{"formula": "orthorhombic AgC6F5", "sg": "#63", "case": "F vacancy, 8g site at (0.24, 0.16, 0.25)", "xc": "DD-RSH-CAM", "remark": "further charges may be stable", "(+1/0) CTL above the VBM [eV]": 0.57, "(+1/0) CTL below the CBM [eV]": 5.26, "(0/−1) CTL above the VBM [eV]": 4.31, "(0/−1) CTL below the CBM [eV]": 1.53}
{"formula": "Si", "case": "N interstitial", "xc": "DFT-r2SCAN", "(+1/0) CTL above the VBM [eV]": 0.23, "(0/−1) CTL above the VBM [eV]": 0.58, "experimental value": "Si (Fd-3m): defect level below the conduction band 0.142 eV (for N, donor, implanted at 625 C, possibly interstitial N)"}
{"formula": "orthorhombic BaCl2·H2O", "sg": "#62", "case": "N incorporated on the O sublattice", "xc": "r²SCAN with HSE06 band edges", "(+1/0) CTL above the VBM [eV]": 2.04, "(+1/0) CTL below the CBM [eV]": 4.58, "(0/−1) CTL above the VBM [eV]": 3.00, "(0/−1) CTL below the CBM [eV]": 3.62}
{"formula": "wurtzite ZnO", "sg": "P63mc", "case": "Rh on Zn's site", "xc": "DFT-HSE06", "(+2/+1) CTL above the VBM [eV]": 0.94, "(+2/+1) CTL below the CBM [eV]": 1.59, "(+1/0) CTL above the VBM [eV]": 1.19, "(+1/0) CTL below the CBM [eV]": 1.34}
{"formula": "monoclinic Zn3TeS2", "sg": "#9", "case": "H interstitial", "xc": "DD-RSH-CAM", "(+1/−1) CTL above the VBM [eV]": 1.80, "(+1/−1) CTL below the CBM [eV]": 1.28}
{"formula": "monoclinic HfTiO4", "sg": "#13", "case": "Ti vacancy", "xc": "DFT-HSE06", "(+4/+3) CTL above the VBM [eV]": 0.98, "(+4/+3) CTL below the CBM [eV]": 3.84, "(0/−4) CTL above the VBM [eV]": 2.21, "(0/−4) CTL below the CBM [eV]": 2.62}
{"formula": "HfO2 glass", "case": "Au interstitial, site-averaged", "xc": "DFT-r2SCAN", "remark": "the same calculation in HSE06 failed its lab check; a learned potential made the glass", "(+3/+2) CTL above the VBM [eV]": 0.96, "(+2/+1) CTL above the VBM [eV]": 0.51, "(+1/0) CTL above the VBM [eV]": 2.91, "(0/−1) CTL above the VBM [eV]": 2.14, "(+3/+1) CTL above the VBM [eV]": 0.74, "(+1/−1) CTL above the VBM [eV]": 2.53}
{"formula": "trigonal BaBi2O6", "sg": "#162", "case": "O interstitial", "xc": "DFT-HSE06", "(+1/0) CTL above the VBM [eV]": 1.80, "(+1/0) CTL below the CBM [eV]": 1.02}
{"formula": "α-Al2O3", "case": "Al vacancy", "xc": "PBE0", "remark": "v_Al(+3) can rearrange into a lower defect; the host may rearrange around v_Al(+3); v_Al(+2) can rearrange into a lower defect; the host may rearrange around v_Al(+2); v_Al can rearrange into a lower defect", "(+3/+2) CTL above the VBM [eV]": 0.39}
{"formula": "triclinic SrSb2F12", "sg": "#2", "case": "Cr incorporated on the Sb sublattice", "xc": "DFT-HSE06", "(+1/0) CTL above the VBM [eV]": 1.15, "(+1/0) CTL below the CBM [eV]": 6.09, "(0/−1) CTL above the VBM [eV]": 3.40, "(0/−1) CTL below the CBM [eV]": 3.85, "(−1/−2) CTL above the VBM [eV]": 6.23, "(−1/−2) CTL below the CBM [eV]": 1.01}
{"formula": "cubic Sc2O3", "case": "Mg incorporated on the Sc sublattice adjacent to F incorporated on the O sublattice", "xc": "DFT-HSE06", "remark": "a level of F_O–Mg_Sc(-2) may be missing", "(0/−2) CTL above the VBM [eV]": 5.61, "(0/−2) CTL below the CBM [eV]": 0.09}
{"formula": "Zn2SnO4", "sg": "Cmmm", "case": "Zn on Sn's site", "xc": "r²SCAN with HSE06 band edges", "(−1/−2) CTL above the VBM [eV]": 1.57, "(−1/−2) CTL below the CBM [eV]": 0.91}